DFT results

CsCl-type CsI was studied in DFT (PBEsol), where its unit cell volume equals 91.58 Å³, its number of atoms in the cell equals 2 and its volume per atom equals 45.79 Å³.

SrPdZnGa2 (space group I-4m2) was studied in DFT (r2SCAN), where its volume of the conventional unit cell equals 202.2 Å³, its number of formula units Z equals 2 and its volume per atom equals 20.22 Å³.